{"compound": "Al3CrO6", "space_group": "R3, #146", "system": "(0001)-oriented surface", "method": "r2SCAN meta-GGA", "surface formation energy [J/m2]": 1.83}